Calculated properties

v2-sregTM gives Nb2V2CrMoAl2 (Pm) (1/1 superlattice) a spin polarization near the Fermi level of -14.14 % and a max. atomic spin moment ms of 1.288 Bohr magnetons.